First-principles data

Ag2MgSiSe3S (Cm), Se vacancy defect (v_Se), 2a site at (0.66, 0, 0.25) | DD-RSH-CAM | transition level above valence band (+2/0) 0.90 eV | transition level below conduction band (+2/0) 1.53 eV | transition level above valence band (0/-1) 1.93 eV | transition level below conduction band (0/-1) 0.50 eV | transition level above valence band (-1/-2) 2.29 eV | transition level below conduction band (-1/-2) 0.14 eV
NiAs-type BaO (P63/mmc), F substituting for O (F_O) | HSE06 (remark: further charges may be stable) | transition level above valence band (+1/0) 3.79 eV | transition level below conduction band (+1/0) 0.02 eV